First-principles data

Crystal; System; Theory; Remark; Binding energy (positive if they attract) (S_O(+4) + W_Hf(+2) → S_O–W_Hf(+6)) [eV]
m-HfO2; S–W defect pair (S_O–W_Hf); r²SCAN; "S_O–W_Hf(+6) may not be converged; the host may rearrange around S_O–W_Hf(+6); a level of S_O–W_Hf may be missing"; -1.34